Simulation summary

Task: estimate the r2SCAN+rVV10 result for ordered Ga$_{0.2}$Al$_{0.8}$Sb (Cmc2$_{1}$, No. 36).
Answer: formation energy per atom -0.2 eV atom⁻¹

Q: What does r2SCAN+rVV10 give for ULa$_{2}$Rb$_{2}$S$_{6}$ (C2/m, No. 12)?
A: The Rb 4p orbital occupancy per atom is 6.0, the mean energy of the filled rubidium 4p states measured from the valence band edge is -11.14 eV, the La 5d orbital occupancy per atom is 1.7, the La 4f orbital occupancy per atom is 0.2, the mean energy of the filled lanthanum 4f states measured from the valence band edge is -1.99 eV and the U 6d orbital occupancy per atom is 2.3.

Q: What does r2SCAN+rVV10 give for C6H4ClIO (P21/c)?
A: The E_above_hull is 264 meV/atom, the energy of cohesion is 4.84 eV atom⁻¹, the ρ is 2.41 g cm⁻³ and the DFT+SOC formation energy is -0.132 eV atom⁻¹.

Q: What does HSE give for scheelite-type TcKO$_{4}$?
A: The calculated smallest direct gap is 4.77 eV and the calculated E$_{gap}$ with SO coupling is 4.76 eV.

Task: estimate the HSE result for LiInW2O8 (C2/c).
Answer: calculated widest DOS gap near the Fermi level E$_{F}$ 4.731 eV and calculated highest occupied to lowest unoccupied eigenvalue gap 4.731 eV

Q: What does r2SCAN + SOC give for AlRb$_{6}$Sb$_{3}$ (P2$_{1}$/m, No. 11) (remark: The undoped crystal's own electrons and holes change the coefficient by 10 μV/K or more up to 10¹⁸ per cm³ at 600 K and up to 10¹⁹ at 900 K, and the second set's often at heavier doping and lower temperature too. Those values, of which some even have their sign reversed, hang on the gap, and on giving electrons and holes the same relaxation time. r2SCAN usually makes a gap too narrow. HSE06 gives these bands a gap of 0.89 eV)?
A: The σ/τ (undoped, best-conducting axis, 600 K) is 0.0045 ×10¹⁸ per Ω m s, the σ/τ (undoped, best-conducting axis, 900 K) is 0.086 ×10¹⁸ per Ω m s, the second-largest eigenvalue of the σ/τ tensor at zero doping and 600 K is 0.0041 ×10¹⁸ per Ω m s, the second-largest eigenvalue of the σ/τ tensor at zero doping and 900 K is 0.075 ×10¹⁸ per Ω m s, the relaxation-time-normalized conductivity at 600 K (undoped, third-highest principal value) is 0.0020 ×10¹⁸ per Ω m s and the relaxation-time-normalized conductivity at 900 K (undoped, third-highest principal value) is 0.034 ×10¹⁸ per Ω m s.

Q: What does r2SCAN+rVV10 give for VNaCs$_{2}$Te$_{4}$ (Fddd, No. 70)?
A: The ρ is 4.18 g cm⁻³, the energy above the convex hull of competing phases is 57 meV/atom and the energy of cohesion is 3.08 eV atom⁻¹.

Q: What does r²SCAN give for Sr3CaRhO6 (R-3c)?
A: The V$_{zz}$ at the Sr nucleus is -6.22 ×10²¹ V/m², the asymmetry parameter η of the Sr EFG tensor is 0.52, the Sr NQCC (absolute value) is 45.9 MHz, the Sr NQR frequency ν$_{NQR}$ (highest line) is 7.48 MHz, the V$_{zz}$ at the Ca nucleus is -5.83 ×10²¹ V/m² and the asymmetry parameter η of the Ca EFG tensor is 0.08.

Task: estimate the r²SCAN result for V6CP2 (C2/m).
Answer: shear elastic modulus 121 GPa, Young modulus 308 GPa, Poisson ratio 0.27, ρ 5.90 g cm⁻³, bulk modulus −V(∂P/∂V) 222 GPa and A$_{U}$ 0.57

Q: What does GW (G0W0 from r2SCAN) give for chalcopyrite BeSiN$_{2}$?
A: The calculated bandgap energy is 5.7 eV.

Q: What does r2SCAN+rVV10 shifted to the HSE06 gap give for Cs$_{3}$SiS$_{3}$ (C2/m, No. 12)?
A: The refractive index in the long-wavelength limit is 1.96, the high-frequency dielectric constant is 3.83, the optical constant n at 589 nm is 2.02, the long-wavelength birefringence is 0.033, the birefringence at 589 nm is 0.034 and the Abbe number is 19.

Task: estimate the r2SCAN+rVV10 with HSE06 band edges result for a ZnP$_{2}$ (001)/cubic ZrO$_{2}$ (110) junction.
Answer: valence band offset E$_{v}$(ZnP$_{2}$) − E$_{v}$(ZrO$_{2}$) 2.66 eV and conduction band offset E$_{c}$(ZnP$_{2}$) − E$_{c}$(ZrO$_{2}$) -0.21 eV

Task: estimate the HSE result for Au substituting for Ni in Heusler LiNi2Ge (Fm-3m) (1 in 16) (remark: doubtful: it includes the strain energy of another functional's geometry).
Answer: substitution energy 0.7 eV

Task: estimate the r2SCAN+rVV10 result for CrPSe$_{3}$ (Pnma, No. 62).
Answer: average QTAIM charge of Cr 1.24 e, average QTAIM charge of P 0.40 e and average QTAIM charge of Se -0.55 e

Q: What does r2SCAN+U shifted to the HSE06 gap give for CoYbCsO$_{3}$ (Cmcm, No. 63)?
A: The refractive index for 589 nm light polarised parallel to the a-axis is 1.89, the refractive index n$_{b}$ at 589 nm is 1.76 and the index of refraction along c at a wavelength of 589 nm is 1.85.

Q: What does r²SCAN give for SnIn$_{3}$Rh$_{3}$ (R$\bar{3}$m, No. 166)?
A: The intraband plasma frequency is 4.52 eV, the v$_{F}$,rms is 5.61 ×10⁵ m/s, the ρλ is 14.3 ×10⁻¹⁶ Ω m², the lowest plasma frequency ω$_{p}$ is 4.33 eV, the largest intraband plasma frequency is 4.61 eV and the ρ × λ (best axis) is 13.8 ×10⁻¹⁶ Ω m².

Q: What does r²SCAN give for RuKF$_{6}$ (R$\bar{3}$, No. 148)?
A: The absorption edge at α = 10 μm⁻¹ is 3.679 eV, the reflectivity at 589 nm is 8.882 %, the optical constant n at 589 nm is 1.849, the 589 nm extinction coefficient is 0.000, the optical constant n at 193 nm is 2.242 and the 193 nm extinction coefficient is 0.343.

Task: estimate the r²SCAN result for the (101) surface of CaGe(PO4)2 (C2/m) (ending in 2 O over 2 O and P, from the bulk band edges).
Answer: VBM depth below vacuum 7.9 eV

Q: What does r2SCAN + SOC give for Bi$_{3}$O$_{2}$S$_{3}$ (I4/mmm, No. 139) (remark: The undoped crystal's own electrons and holes change the coefficient by 10 μV/K or more up to 10¹⁹ per cm³ at 300 K, up to 10²⁰ at 600 K and up to 10²¹ at 900 K, and the second set's often at heavier doping and lower temperature too. Those values, of which some even have their sign reversed, hang on the gap, and on giving electrons and holes the same relaxation time. r2SCAN usually makes a gap too narrow. HSE06 gives these bands a gap of 0.36 eV)?
A: The a-axis Seebeck coefficient α$_{a}$ (undoped, T = 300 K) is -182 μV K⁻¹, the a-axis Seebeck coefficient α$_{a}$ (undoped, T = 600 K) is -104 μV K⁻¹ and the a-axis Seebeck coefficient α$_{a}$ (undoped, T = 900 K) is -80 μV K⁻¹.

Task: estimate the r²SCAN result for Ti3PdIn2 (P4/mmm).
Answer: ρ 7.36 g cm⁻³

Q: What does r2SCAN+rVV10 give for LuO$_{2}$H$_{2}$Cl (P2$_{1}$/m, No. 11)?
A: The formation energy per atom is -2.3 eV atom⁻¹.

Task: estimate the PET-MAD-S 1.6 (machine-learned potential) result for ZnSn$_{3}$Te$_{4}$ (R$\bar{3}$m, No. 166).
Answer: atomic volume 30 A^3/atom

Task: estimate the r²SCAN result for CoFeZr$_{4}$ (I422, No. 97).
Answer: formation energy per atom -0.1 eV atom⁻¹

Q: What does r2SCAN with HSE06 band edges give for a Ga-site vacancy ($\mathrm{V_{Ga}}$) in Ir$_{2}$GaBiS$_{6}$ (P2$_{1}$/m, No. 11) (remark: further charges may be stable)?
A: The (-/2-) double acceptor level above the valence band is 0.85 eV, the (-/2-) double acceptor level below the conduction band is 0.80 eV, the (2-/3-) triple acceptor level above the valence band is 1.21 eV and the (2-/3-) triple acceptor level below the conduction band is 0.44 eV.